First-principles data

Q: What does PET-OMat-S (machine-learned potential) give for CO2 (C2/c)?
A: The unit cell volume is 344.6 Å³ and the number of formula units Z is 16.

Q: What does MACE-MPA-0 (machine-learned potential) give for Ga2SbB2As5 (Imm2)?
A: The cell volume is 408.2 Å³, the number of formula units Z is 2 and the volume per atom is 20.41 Å³.